DFT results

With r2SCAN+U, we obtain for tetragonal FeRu$_{2}$O$_{6}$ (P4$_{2}$/mnm) a principal component of the electric field gradient at the iron site of -2.39 ×10²¹ V/m², an iron electric field gradient (EFG) asymmetry parameter of 0.31, a principal component of the electric field gradient at the ruthenium site of 5.41 ×10²¹ V/m², a ruthenium electric field gradient (EFG) asymmetry parameter of 0.86, a magnitude of C$_{Q}$(Ru) of 60.2 MHz and a maximum ruthenium nuclear quadrupole resonance (NQR) frequency of 16.3 MHz.
With r2SCAN+rVV10, we obtain for monoclinic Ta$_{2}$Se$_{3}$(10$\bar{1}$)/cubic ZrN(100) an ideal work of separation of 1.28 J/m^2, a shortest distance across the interface of 2.74 Å and a ΔΦ (Ta$_{2}$Se$_{3}$ relative to ZrN) of 2.40 eV.
Calculations on O-terminated diamond(111) with a Hf$_{3}$Si$_{2}$ overlayer with r2SCAN yield an interface energy of -4.75 J/m^2.
With MS1, we obtain for tetragonal FePtNiCu (I$\bar{4}$m2) a net magnetization of 1.03 μB/atom.
Calculations on holes in γ-phosphorus(V) nitride (Imm2) with HSE06 + spin-orbit coupling yield a max. power factor/τ (T = 300 K) of 23 ×10¹⁰ W/(m K² s), a max. power factor/τ (T = 600 K) of 50 ×10¹⁰ W/(m K² s) and a max. power factor/τ (T = 900 K) of 76 ×10¹⁰ W/(m K² s).
Calculations on tetragonal TaTiW$_{2}$ (P4/mmm) (periodic 1/1 multilayer) with PET-MAD-S 1.6 (machine-learned potential) yield a bulk modulus B of 199 GPa.
Calculations on rhombohedral CuInSn$_{2}$O$_{6}$ (R3) ([0001] axis strained uniaxially by -1.5%) with MVS yield a density of states within about 0.2 eV of the Fermi energy of 0.729 states/eV per atom.
With r2SCAN, we obtain for Sr2PdPt3Si4 (P-4m2) an unscreened Drude ħω_p of 4.71 eV, a lowest unscreened intraband plasma energy over electric-field directions of 2.88 eV, a lowest bulk plasmon energy of 16.55 eV, a −ε$_{1}$/ε$_{2}$ at 633 nm of 0.77, a solar absorptance at zero transmittance of 34 % and a T$_{lum}$ (film thickness 10 nm) of 39 %.